Within r2SCAN meta-GGA, La3In4 [Immm, orthorhombic] is found to have a lanthanum 5d occupation number per atom of 2.0, a centre of gravity of the occupied La 5d states with respect to the Fermi energy of -1.27 eV, a lanthanum 4f occupation number per atom of 0.1, a centre of gravity of the occupied La 4f states with respect to the Fermi energy of -0.90 eV, an indium 5s occupation number per atom of 1.1 and a centre of gravity of the occupied In 5s states with respect to the Fermi energy of -5.50 eV. Y2MgCo9 [R3m, rhombohedral] was studied in r2SCAN meta-GGA, where its energy above the convex hull equals 19 meV per atom, its cohesive energy equals 4.45 eV atom⁻¹ and its volumetric mass density equals 7.19 g/cm³. Within r2SCAN meta-GGA, amorphous W58B37Co5 (remark: a learned potential made the glass) is found to have a harmonic specific heat at 100 K of 0.100 kJ/(kg K), a harmonic specific heat at 150 K of 0.131 kJ/(kg K), a harmonic specific heat at 200 K of 0.152 kJ/(kg K), a harmonic specific heat at 250 K of 0.168 kJ/(kg K), a harmonic specific heat at 300 K of 0.179 kJ/(kg K) and a harmonic specific heat at 400 K of 0.193 kJ/(kg K). Zr3Ti2Cu3 [Immm, orthorhombic] was studied in r2SCAN meta-GGA, where its magnetization equals 0.039 T and its spin polarization of the density of states at the Fermi level equals -21 %. Within HSE06 with spin–orbit coupling, holes in FeSi-type OsSi [P2_13, cubic] is found to have a S (900 K, doping 1e+18 cm⁻³) of 157 μV K⁻¹, a S (900 K, doping 1e+19 cm⁻³) of 381 μV K⁻¹, a S (900 K, doping 1e+20 cm⁻³) of 312 μV K⁻¹ and a S (900 K, doping 1e+21 cm⁻³) of 134 μV K⁻¹. CuP4 [P2_1/c, monoclinic] was studied in r2SCAN meta-GGA, where its lightness (L*) equals 68, its CIELAB a* equals -3, its color parameter b* equals -5 and its CIELAB chroma C* equals 6. Within DD-RSH-CAM, an oxygen vacancy (VO) in Sr3W2O9 [C2/c, monoclinic] (8f (0.16, 0.01, 0.41)) (remark: further charges may be stable) is found to have a (+2/+1) level relative to the valence band maximum of 4.39 eV, a (+2/+1) level's depth below the conduction band minimum of 1.07 eV, a (+1/0) level relative to the valence band maximum of 4.62 eV and a donor ionization energy (+1/0) of 0.83 eV. ordered Cd0.75Hg0.25S0.5Te0.5 [Pm, monoclinic] was studied in Stillinger-Weber (force field), where its incompressibility equals 48 GPa. SrZrO3 [Imma, orthorhombic] was studied in r2SCAN meta-GGA, where its conduction-band density-of-states effective mass equals 0.86 m₀, its effective DOS N_c (T = 300 K) equals 2e+19 per cm³, its energy distance from the lowest conduction band to the next equals 0.16 eV, its hole eff. mass equals 2.5 m₀, its density of states effective mass of holes equals 5.0 m₀ and its N_v at 300 K equals 2.8e+20 per cm³. C20H14N4 [P-1, triclinic] (P = 3 GPa) was studied in rVV10, where its harmonic mean of the directional hole effective masses equals 1.577 m₀. Within r2SCAN meta-GGA, Sm2CoGe2 [C2/m, monoclinic] is found to have an incompressibility of 83 GPa. Ba5Sn2As6 [Pbam, orthorhombic] was studied in r²SCAN+rVV10 shifted to the HSE06 gap, where its static index of refraction (electronic only) equals 3.24, its high-frequency relative permittivity equals 10.5, its index of refraction n for 589 nm light equals 3.53, its optical birefringence (λ → ∞) equals 0.066, its birefringence value (Δn) at λ = 589 nm equals 0.276 and its direct absorption onset at α = 1 μm⁻¹ equals 0.80 eV. Within r2SCAN meta-GGA, Pd12In3Sn [P4/mmm, tetragonal] is found to have a DOS at the Fermi level of 0.68 per eV per atom. Holes in KAs4O6I [P6/mmm, hexagonal] was studied in r²SCAN with spin–orbit coupling, where its S (300 K, doping 1e+18 cm⁻³) equals 605 μV K⁻¹, its S (300 K, doping 1e+19 cm⁻³) equals 408 μV K⁻¹, its S (300 K, doping 1e+20 cm⁻³) equals 217 μV K⁻¹ and its S (300 K, doping 1e+21 cm⁻³) equals 64 μV K⁻¹. Sr2RuTlO6 [Fm-3m, cubic] was studied in r2SCAN meta-GGA (remark: not the ground state), where its volumetric mass density equals 6.928 g/cm³, its ⟨d_NN⟩ equals 2.151 angstrom, its unit-cell parameter a equals 8.207 angstrom and its average Tl-site bond length (6 nearest neighbors) equals 2.170 angstrom. Ti2Si [P6_3/mmc, hexagonal] was studied in PET-OMat-S (machine-learned potential), where its formation enthalpy equals -0.63 eV atom⁻¹. Within r²SCAN+rVV10 with HSE06 band edges, an yttrium vacancy (VY) in CsYCdSe3 [Cmcm, orthorhombic] (at the chemical potential limit most favorable to the defect) (remark: further charges may be stable) is found to have a formation energy at the VBM for charge state +1 of 1.50 eV, a formation energy at the VBM for charge state 0 of 2.40 eV, a formation energy at the VBM for charge state -1 of 3.04 eV, a formation energy at the VBM for charge state -2 of 4.11 eV and a formation energy at the VBM for charge state -3 of 5.67 eV. LaNi2Si2N [I4/mmm, tetragonal] was studied in r2SCAN meta-GGA, where its volume-normalized absorption cross section of a small nanosphere in water (400–700 nm) equals 18 μm²/μm³ and its volume-normalized absorption cross section of a small nanosphere in water (700–1350 nm) equals 12 μm²/μm³. Within HSE06 hybrid DFT, Cs2TlSbF6 [R3, rhombohedral] is found to have a calculated E_gap of 4.89 eV. KCu2VO4 [I-42m] was studied in SOGGA11, where its electron effective mass m* equals 1.14 m₀. the Rh(001)–Li2O(111) (antifluorite type) interface was studied in r²SCAN+rVV10 with HSE06 band edges, where its electron barrier height equals 4.17 eV. Within EV93, NaKPdC2 [P3m1] is found to have a calculated minimum direct band gap of 1.399 eV. Within r2SCAN meta-GGA, ZrSnGe2O7 [C2] is found to have a volumetric mass density of 5.16 g/cm³. Within r2SCAN meta-GGA, Zr2Zn2In [Cmmm, orthorhombic] is found to have a volume-normalized absorption cross section of a small nanosphere in water (400–700 nm) of 15 μm²/μm³ and a volume-normalized absorption cross section of a small nanosphere in water (700–1350 nm) of 4.9 μm²/μm³. Within r2SCAN meta-GGA, ordered Ba0.5Sr0.5MgIn [P-3m1, trigonal] is found to have a real part of the relative permittivity at 633 nm of -4.2 and an Im(ε) at 633 nm of 15. Cs3LaSm2S6 [C2/m] was studied in r²SCAN+rVV10 (remark: 4f levels left out), where its energy above the convex hull equals 5 meV per atom and its volumetric mass density equals 4.64 g/cm³. Within HSE06 hybrid DFT, PbHg4Se5 [Imm2, orthorhombic] is found to have a calculated minimum direct band gap of 1.254 eV. Sc12Co5Al [Immm, orthorhombic] was studied in r2SCAN meta-GGA, where its Co–Co nearest-neighbor distance equals 2.18 angstrom, its nearest-neighbour bond length d(Sc–Co) equals 2.49 angstrom and its nearest-neighbour bond length d(Sc–Al) equals 3.02 angstrom. Within r2SCAN meta-GGA, Mg2ZnTe3 [Cc, monoclinic] is found to have a volumetric mass density of 4.30 g/cm³, an energy relative to competing phases of 13 meV per atom and a cohesive energy of 2.83 eV atom⁻¹. Within r²SCAN+rVV10, non-crystalline B19.8Si16.8O63.4 (remark: a learned potential made the glass) is found to have a harmonic specific heat at 500 K of 1.08 kJ/(kg K) and a harmonic specific heat at 600 K of 1.17 kJ/(kg K). Within r2SCAN meta-GGA, CaYPd8B2 [P6/mmm, hexagonal] is found to have an incompressibility of 146 GPa. C11H10O3N2S [Cm] was studied in r²SCAN+rVV10, where its conduction-band density-of-states effective mass equals 14 m₀, its effective DOS N_c (T = 300 K) equals 1.3e+21 per cm³, its energy distance from the lowest conduction band to the next equals 0.11 eV, its hole eff. mass equals 7.0 m₀, its density of states effective mass of holes equals 6.3 m₀ and its N_v at 300 K equals 4e+20 per cm³.